Calculated properties

Ta2NbW3Mo6 (Immm, No. 71) / r2SCAN / electronic DOS at the Fermi energy 0.47 per eV per atom
La2AgAu3Si4 (P-4m2) / r2SCAN / plasma frequency 4.04 eV / vF,rms 6.49 ×10⁵ m/s / ρ0 × λ 21.4 ×10⁻¹⁶ Ω m² / smallest principal plasma frequency 2.97 eV / max. plasma freq. 4.47 eV / ρ × λ (best axis) 17.7 ×10⁻¹⁶ Ω m²
NaBaAgGeS4 (I-4, No. 82) / r2SCAN / me* in the ab plane 0.69 m_e / me* along c 0.50 m_e
Hg2Mo2TeO9 (P21/c, No. 14) / r2SCAN / 5p orbital population per Te atom (occupied states) 1.8 / Te 5p-band center vs. VBM (occupied states) -4.56 eV / 2p orbital population per O atom (occupied states) 4.8 / O 2p-band center vs. VBM (occupied states) -3.21 eV
tetragonal KNbO3, K-site Ca, 25% Ca / r2SCAN (remark: doubtful) / total spin moment per cell 0.256 Bohr magnetons / max. atomic spin moment ms 0.055 Bohr magnetons
WFe4Pt (110) (F-43m, No. 216), top layer a half-occupied layer of Fe, then WFe2Pt / r2SCAN / surface energy σ 2.5 J m⁻²
Ni(111) on top of antifluorite-type Na2O(111) / r2SCAN+rVV10 (remark: this method failed a lab check: a work of adhesion's change between two substrates) / W_sep 0.620 J m⁻² / Wad (capped at 2γ_metal) 0.625 J m⁻² / contact angle 138 °
Ca4Ga2Si5 (P2/m, No. 10) / r2SCAN / Ca-3d N(EF) per eV per Ca atom 0.22 / Ga-4s N(EF) per eV per Ga atom 0.012 / Ga-4p N(EF) per eV per Ga atom 0.19 / Si-3p N(EF) per eV per Si atom 0.23